Computed values

Formula & Symmetry & System & Theory & Remark & Result \\
\hline
Pm-3m TiRu(100) on P-4m2 AlInAs2(100) [zincblende (110)], fit 3 & - & - & r2SCAN+rVV10 & this method failed a lab check: work of separation & work of separation 3.11 J/m² \\
CsBaNbS4 & P21/m & (010) surface & r²SCAN & - & surface energy 0.20 J/m2 \\
Sr2MgAg & P4/mmm & - & r²SCAN & - & elastic constant (C11) 41.0 GPa; elastic constant (C12) 15.4 GPa; elastic constant (C13) 20.3 GPa; elastic constant (C33) 31.0 GPa; elastic constant (C44) 13.5 GPa; elastic constant (C66) 16.6 GPa \\
CeNBr & P4/nmm & interstitial magnesium & the study of a defect (r2SCAN, against HSE06's band edges, with one trapped carrier's self-interaction removed) & - & defect's formation energy in mid-gap, under the growth that favours it -0.11 eV; interstitial's formation energy in mid-gap, from its element -1.01 eV \\